DFT results

crystal & symmetry & theory & result \\
\hline
NaGd(NH$_{2}$)$_{4}$ & C2/c, No. 15 & r2SCAN shifted to the HSE06 gap & refractive index n (λ → ∞) 1.69; electronic part of the relative permittivity (ε$_{el}$) 2.87; refractive index at 589 nm 1.72; static electronic birefringence 0.037; birefringence value (Δn) at λ = 589 nm 0.045; Abbe's number 33 \\
BaMnSi$_{2}$S$_{6}$ & C2/c, No. 15 & r2SCAN shifted to the HSE06 gap & refractive index n (λ → ∞) 2.30; electronic part of the relative permittivity (ε$_{el}$) 5.29; refractive index at 589 nm 2.40; static electronic birefringence 0.056; birefringence value (Δn) at λ = 589 nm 0.069; Abbe's number 17 \\
RbLaUS$_{4}$ & Imma, No. 74 & r2SCAN+rVV10 shifted to the HSE06 gap & refractive index n (λ → ∞) 2.07; electronic part of the relative permittivity (ε$_{el}$) 4.27; refractive index at 589 nm 2.16; static electronic birefringence 0.092; birefringence value (Δn) at λ = 589 nm 0.153; photon energy hν at the 1 per micron onset of direct absorption 2.77 eV \\
TlTaSe$_{3}$ & Pnma, No. 62 & r2SCAN+rVV10 shifted to the HSE06 gap & refractive index n (λ → ∞) 3.74; electronic part of the relative permittivity (ε$_{el}$) 14.0; refractive index at 589 nm 3.53; static electronic birefringence 0.957; birefringence value (Δn) at λ = 589 nm 1.183; photon energy hν at the 1 per micron onset of direct absorption 0.82 eV \\
CH6N5NaO3 & C2/c & r2SCAN+rVV10 shifted to the HSE06 gap & refractive index n (λ → ∞) 1.60; electronic part of the relative permittivity (ε$_{el}$) 2.56; refractive index at 589 nm 1.62; static electronic birefringence 0.283; birefringence value (Δn) at λ = 589 nm 0.306; Abbe's number 37 \\
NaWO$_{2}$(PO$_{4}$) & P2$_{1}$/c, No. 14 & r2SCAN shifted to the HSE06 gap & refractive index n (λ → ∞) 1.81; electronic part of the relative permittivity (ε$_{el}$) 3.27; refractive index at 589 nm 1.84; static electronic birefringence 0.103; birefringence value (Δn) at λ = 589 nm 0.110; Abbe's number 36 \\
LiWSb$_{2}$O$_{8}$ & Cmmm, No. 65 & r2SCAN+U shifted to the HSE06 gap & refractive index n (λ → ∞) 2.17; electronic part of the relative permittivity (ε$_{el}$) 4.69; refractive index at 589 nm 2.27; static electronic birefringence 0.125; birefringence value (Δn) at λ = 589 nm 0.123; photon energy hν at the 1 per micron onset of direct absorption 2.40 eV \\
Y3In3USe8 & #166 & r2SCAN+rVV10 shifted to the HSE06 gap & refractive index n (λ → ∞) 2.70; electronic part of the relative permittivity (ε$_{el}$) 7.27; refractive index at 589 nm 2.95; static electronic birefringence 0.071; birefringence value (Δn) at λ = 589 nm 0.098; photon energy hν at the 1 per micron onset of direct absorption 1.67 eV \\